First-principles data

Q: What does r2SCAN give for TlAg2(CO3)2 in P-1?
A: The volume of the unit cell is 163.7 Å³ and the number of formula units Z is 1.

Q: What does r2SCAN+rVV10 give for SmBr3 in Cmcm?
A: The volume of the unit cell (16 atoms) is 466.4 Å³.

Task: estimate the r2SCAN result for TaNbNi₄Ir₂ in No. 38.
Answer: volume of the unit cell 209.9 Å³ and number of formula units Z 2

Task: estimate the PBE+U result for Mn₃Ni₃O₈ in No. 166.
Answer: volume of the unit cell (hexagonal axes) 454.9 Å³, number of formula units Z 3 and volume per atom 10.83 Å³